DFT results

Compound, Space group, Method, Result
orthorhombic C₃Sc₃V, Cmcm, r2SCAN, "electrons per atom (filled shells, Sc 3d) 1.7; electrons per atom (filled shells, V 3d) 3.7; band centre from the Fermi level (filled shells, V 3d) -2.10 eV; electrons per atom (filled shells, C 2p) 3.5; band centre from the Fermi level (filled shells, C 2p) -2.26 eV"
Nb4Rh5As5, I-4, r2SCAN, "electrons per atom (filled shells, Nb 4d) 4.0; band centre from the valence band top (filled shells, Nb 4d) -2.47 eV; electrons per atom (filled shells, Rh 4d) 8.2; band centre from the valence band top (filled shells, Rh 4d) -3.02 eV; electrons per atom (filled shells, As 4s) 1.6; band centre from the valence band top (filled shells, As 4s) -11.30 eV"
cubic CuRhRuSi, F4̄3m, r2SCAN, "electrons per atom (filled shells, Si 3p) 2.7; band centre from the Fermi level (filled shells, Si 3p) -4.61 eV"
trigonal LuO₆SbSn, P312, r2SCAN, "electrons per atom (filled shells, Sn 5p) 0.9; band centre from the valence band top (filled shells, Sn 5p) -3.49 eV; electrons per atom (filled shells, Sb 5s) 0.7; band centre from the valence band top (filled shells, Sb 5s) -7.50 eV; electrons per atom (filled shells, Sb 5p) 1.1; band centre from the valence band top (filled shells, Sb 5p) -4.17 eV"